r2SCAN+rVV10 gives Ti4CuN2 (space group Cmcm) a volume per atom of 11.9 Å³ per atom.